DFT results

We ran HSE06 hybrid DFT on the (010) surface plane of In5AlAs3Sb3 in Amm2 (8.6 Å film) and found that its electron work function is 4.36 eV.
When the (10-10) surface plane of LaZnGa in P63/mmc (ZnGa-terminated, with ZnGa beneath) is calculated with r2SCAN meta-GGA, the electron work function is 4.03 eV.